Compound	Space group	System	Functional	Remark	Result
Cu4CaCdSi2Te8	Amm2	-	PET-OMat-S (machine-learned potential)	-	V/N 29.5 Å^3/atom
Ag2ZnSiO4	Pc	-	r²SCANh, of the electrons alone, at long wavelengths	-	birefringence Δn 0.013; index of refraction (n) 1.928
VRu5	Cmmm	-	PBEsol	-	incompressibility 314 GPa
Co7Pd	P-6m2	+1% biaxial strain in the (10-10) plane, other dimensions held	r2SCAN	-	density of states N(E) averaged over approximately E_F ± 0.2 eV 0.790 states/eV per atom; spin polarization P close to the Fermi level -68.42 %; maximum local spin moment 1.911 μ_B
BaGa2Sn4	Cmmm	-	r2SCAN	-	CIE 1976 lightness 86; a* 1; CIELAB b* (+ yellow, − blue) -1; C* 2
GdB2C2	P4/mbm	-	r2SCAN	-	barycentre of the filled part of the C 2p band referenced to the Fermi energy -5.42 eV
Hg4SSeTe2	I-42m	-	PBEsol	-	frequency of the lowest Γ-point optical mode (negative values denote imaginary frequencies) 17.72 1/cm
SrYGa	Cmcm	-	r2SCAN	-	ω_p 2.13 eV; rms electron group velocity at E_F 3.13 ×10⁵ m/s; ρ_0λ product 39.4 ×10⁻¹⁶ Ω m²; min. plasma freq. 0.45 eV; largest principal value of ω_p 2.70 eV; ρ × λ (best axis) 23.4 ×10⁻¹⁶ Ω m²
Zr5Sn3P	P6_3/mcm	-	r2SCAN	-	avg. Bader charge (Zr) 1.25 e; avg. Bader charge (Sn) -1.55 e; avg. Bader charge (P) -1.62 e
RbMnPaS3	Cmcm	-	r²SCAN+rVV10	-	V/N 25.3 Å^3/atom
NaGaCr2O8	C2/m	at 300 K	r2SCAN	-	median group velocity of heat-carrying phonons along the direction of highest thermal conductivity 2.8 km/s; τ_median of heat carriers along the axis of largest κ 3.3 ps
Au(001) bonded to LaAlO3(11−20)	-	-	r²SCAN+rVV10	this method failed a lab check: a work of adhesion's change between two substrates	work of separation (WoS) 0.940 J/m2; W_ad (capped at 2γ_metal) 0.935 J/m2; contact angle (CA) 109 °
Tl3MnBr6	P-1	-	r²SCAN+U+rVV10	-	V/N 31.4 Å^3/atom
Na2MnPuSe4	P2/m	-	r2SCAN	-	Mn–Se nearest-neighbor distance 2.76 Å; Pu–Se nearest-neighbor distance 2.80 Å; Na–Se nearest-neighbor distance 2.98 Å
ordered LaAs0.5Sb0.5(11-20) surface	P6_3/mmc	thickness t = 4.4 Å	WC	-	surface IP 3.57 eV
ordered RhAs0.5Sb0.5(001) surface	P2_1/c	thickness t = 8.7 Å	PET-OMat-S (machine-learned potential)	-	E_surf 1.26 J/m2
InGaAl3Sb5	R3m	R3m-ordered, unlike-pair fraction 14%	PBEsol	-	V/N 30.2 Å^3/atom
CoInF7	C2/c	-	r²SCAN+U+rVV10	-	formation energy -2.15 eV atom⁻¹
SrAg3Ga2	P6/mmm	fixed SrPt3Ga2 cell	PBEsol	doubtful	free-carrier plasma energy in the ab plane 4.746 eV
olivine-type BeAl2O4	-	temperature: 300 K	r2SCAN	-	median free path of the heat carriers 46 nm; median phonon group velocity (heat-carrying modes) 6.3 km/s; median τ_ph (heat carriers) 7.0 ps
Zr3TeBr7	P3m1	-	r²SCAN+rVV10 shifted to the HSE06 gap	-	ordinary refractive index at 589 nm 2.72; refractive index along the c axis at 589 nm 2.63
LaInS3	Pnma	S vacancy, site 4c at 0.35 0.25 0.51	DD-RSH-CAM	further charges may be stable	charge-state transition level (0/+2) referenced to the VBM 1.58 eV; charge-state transition level (0/+2) under the CBM 0.38 eV
Rb2MgZr2Se6	C2/m	-	r²SCAN+rVV10	-	magnitude of e²qQ/h at the Mg site 0.734 MHz; highest Mg NQR frequency 0.216 MHz; EFG V_zz (Zr) -0.73 ×10²¹ V/m²; η of the EFG at Zr 0.32; magnitude of e²qQ/h at the Zr site 3.12 MHz; highest Zr NQR frequency 0.919 MHz
Pb2TeCl2	P-3m1	-	PBEsol	-	frequency of the lowest Γ-point optical mode (negative values denote imaginary frequencies) 45.37 1/cm; ε_∞ (isotropic average) 8.923; average κ_L at 300 K 0.645 W m⁻¹ K⁻¹; lattice thermal conductivity κ_⊥ (normal to c) at 300 K 0.721 W m⁻¹ K⁻¹; lattice thermal conductivity parallel to c (300 K) 0.494 W m⁻¹ K⁻¹; average lattice thermal conductivity of the isotopically pure crystal at 300 K 0.645 W m⁻¹ K⁻¹